DFT results

Within r2SCAN meta-GGA, NaCa2NTe (C2/m) is found to have a unit cell volume (10 atoms) of 222.4 Å³ and a volume per atom of 22.24 Å³.
Within r2SCAN meta-GGA, rhombohedral Sr4TcO6 (R-3c, rhombohedral) is found to have a conventional cell volume (hexagonal axes) of 988.7 Å³ and a number of formula units Z of 6.
orthorhombic SmNi2SiC (Cmcm, orthorhombic) was studied in DFT (PBE), where its unit-cell volume equals 275.6 Å³ and its number of atoms in the cell equals 20.
rhombohedral HfV2Fe9 (R-3m, rhombohedral) was studied in r2SCAN meta-GGA, where its unit cell volume (hexagonal axes, Z = 3) equals 474.8 Å³.